Computed values

La2CuTiO6 in C2/c was studied in HSE06, where its largest site-resolved magnetic moment equals 0.69 μB, its saturation magnetic polarisation Js equals 0.00 T and its FM stabilisation energy against the most favourable competing order equals -167 meV per magnetic atom.
tetragonal Co₄Fe in I4/m was studied in r2SCAN, where its largest site-resolved magnetic moment equals 2.91 μB, its saturation magnetic polarisation Js equals 2.12 T, its abs((N_↑ − N_↓)/(N_↑ + N_↓)) at EF equals 62 % and its FM stabilisation energy against the most favourable competing order equals 210 meV per magnetic atom. Measurements on Fe0.2Co0.8 (alloy) find a saturation moment per atom of 1.95 μB.
Within r2SCAN, tetragonal Ga₆Co₅Mn in P4/mmm is found to have a largest site-resolved magnetic moment of 3.17 μB, a saturation magnetic polarisation Js of 0.17 T, an abs((N_↑ − N_↓)/(N_↑ + N_↓)) at EF of 9 % and a FM stabilisation energy against the most favourable competing order of 26 meV per magnetic atom.
Within r²SCAN+U, monoclinic MoWO₄ in P2₁/c is found to have a largest site-resolved magnetic moment of 1.66 μB, a saturation magnetic polarisation Js of 0.66 T, an abs((N_↑ − N_↓)/(N_↑ + N_↓)) at EF of 100 % and a FM stabilisation energy against the most favourable competing order of 40 meV per magnetic atom.
orthorhombic Cu₂Y₂O₅ in Pbam was studied in r²SCAN+U, where its largest site-resolved magnetic moment equals 0.61 μB, its saturation magnetic polarisation Js equals 0.00 T and its FM stabilisation energy against the most favourable competing order equals -115 meV per magnetic atom.
Within r2SCAN, RbCu6O8 in Pmmm (remark: the magnetic order is undecided) is found to have a largest site-resolved magnetic moment of 0.49 μB, a saturation magnetic polarisation Js of 0.04 T, an abs((N_↑ − N_↓)/(N_↑ + N_↓)) at EF of 47 % and a FM stabilisation energy against the most favourable competing order of -3 meV per magnetic atom.
Within r2SCAN, tetragonal Zn₂Gd₂O₅ in I4̄2d (remark: the magnetic order is undecided) is found to have a largest site-resolved magnetic moment of 6.82 μB, a saturation magnetic polarisation Js of 0.00 T and a FM stabilisation energy against the most favourable competing order of -5 meV per magnetic atom.
Within r2SCAN, orthorhombic IrZrYO₆ in Pna2₁ is found to have a largest site-resolved magnetic moment of 0.77 μB, a saturation magnetic polarisation Js of 0.00 T and a FM stabilisation energy against the most favourable competing order of -52 meV per magnetic atom.
Within r2SCAN, tetragonal AuCa₆O₈ in I4/mmm is found to have a largest site-resolved magnetic moment of 0.30 μB, a saturation magnetic polarisation Js of 0.00 T and a FM stabilisation energy against the most favourable competing order of -7 meV per magnetic atom.
V10Ga6C in P-31m was studied in r2SCAN, where its largest site-resolved magnetic moment equals 0.94 μB, its saturation magnetic polarisation Js equals 0.02 T, its abs((N_↑ − N_↓)/(N_↑ + N_↓)) at EF equals 10 % and its FM stabilisation energy against the most favourable competing order equals -22 meV per magnetic atom.
MnRu3Si4 in P21 was studied in r2SCAN (remark: the magnetic order is undecided), where its largest site-resolved magnetic moment equals 2.89 μB, its saturation magnetic polarisation Js equals 0.34 T, its abs((N_↑ − N_↓)/(N_↑ + N_↓)) at EF equals 39 % and its FM stabilisation energy against the most favourable competing order equals 2.3 meV per magnetic atom.
Within r2SCAN, cubic Co₆WGe in Fm3̄m is found to have a largest site-resolved magnetic moment of 1.30 μB, a saturation magnetic polarisation Js of 0.00 T, an abs((N_↑ − N_↓)/(N_↑ + N_↓)) at EF of 0.00 % and a FM stabilisation energy against the most favourable competing order of -5 meV per magnetic atom.
Within r2SCAN, cubic WZr₆N₈ in Fm3̄m (remark: the magnetic order is undecided) is found to have a largest site-resolved magnetic moment of 0.18 μB, a saturation magnetic polarisation Js of 0.03 T, an abs((N_↑ − N_↓)/(N_↑ + N_↓)) at EF of 12 % and a FM stabilisation energy against the most favourable competing order of -1.9 meV per magnetic atom.
Within r²SCANh, tetragonal CdCuGeO₄ in P4₁22 is found to have a largest site-resolved magnetic moment of 0.73 μB, a saturation magnetic polarisation Js of 0.00 T and a FM stabilisation energy against the most favourable competing order of -9 meV per magnetic atom.
rhombohedral Co₃Tm₂Ho₂ in R3̄m was studied in r2SCAN (remark: 4f moments left out), where its largest site-resolved magnetic moment equals 1.24 μB, its saturation magnetic polarisation Js equals 0.00 T, its abs((N_↑ − N_↓)/(N_↑ + N_↓)) at EF equals 0.00 % and its FM stabilisation energy against the most favourable competing order equals -51 meV per magnetic atom.
Within r²SCAN+U, Cr3BO6 in Pnma (remark: the magnetic order is undecided) is found to have a largest site-resolved magnetic moment of 2.34 μB, a saturation magnetic polarisation Js of 0.00 T and a FM stabilisation energy against the most favourable competing order of -21 meV per magnetic atom.
Within r²SCAN+U, triclinic W₄Cu₂Li₃O₁₆ in P1 is found to have a largest site-resolved magnetic moment of 0.73 μB, a saturation magnetic polarisation Js of 0.00 T and a FM stabilisation energy against the most favourable competing order of -1 meV per magnetic atom.
Within r2SCAN, tetragonal InPd₄Mn₂Sb in P4/mmm is found to have a largest site-resolved magnetic moment of 4.24 μB, a saturation magnetic polarisation Js of 0.79 T and an abs((N_↑ − N_↓)/(N_↑ + N_↓)) at EF of 12 %.
Within r²SCAN+rVV10, monoclinic V₂NbTe₆ in C2/m is found to have a largest site-resolved magnetic moment of 1.67 μB, a saturation magnetic polarisation Js of 0.00 T, an abs((N_↑ − N_↓)/(N_↑ + N_↓)) at EF of 0.00 % and a FM stabilisation energy against the most favourable competing order of -15 meV per magnetic atom.
ε-FeSi in P2₁3 was studied in r2SCAN (remark: the magnetic order is undecided), where its largest site-resolved magnetic moment equals 1.50 μB, its saturation magnetic polarisation Js equals 0.00 T, its abs((N_↑ − N_↓)/(N_↑ + N_↓)) at EF equals 0.00 % and its FM stabilisation energy against the most favourable competing order equals -2 meV per magnetic atom. In experiments on FeSi (phase not stated), the saturation moment per atom is 0.1 μB (5 K, disordered alloy, per Fe atom, magnetisation measurements).
Ti4Ta5Zn4Sn6Ge2 in P4/mbm was studied in r2SCAN (remark: the magnetic order is undecided), where its largest site-resolved magnetic moment equals 0.45 μB, its saturation magnetic polarisation Js equals 0.02 T, its abs((N_↑ − N_↓)/(N_↑ + N_↓)) at EF equals 3 % and its FM stabilisation energy against the most favourable competing order equals 2.5 meV per magnetic atom.
Within r2SCAN, rhombohedral IrNaF₆ in R3̄ (remark: the magnetic order is undecided) is found to have a largest site-resolved magnetic moment of 0.91 μB, a saturation magnetic polarisation Js of 0.00 T and a FM stabilisation energy against the most favourable competing order of -1 meV per magnetic atom.
tetragonal GaCoFe₄ in P4/mmm was studied in r2SCAN, where its largest site-resolved magnetic moment equals 2.92 μB, its saturation magnetic polarisation Js equals 1.99 T, its abs((N_↑ − N_↓)/(N_↑ + N_↓)) at EF equals 43 % and its FM stabilisation energy against the most favourable competing order equals 8 meV per magnetic atom.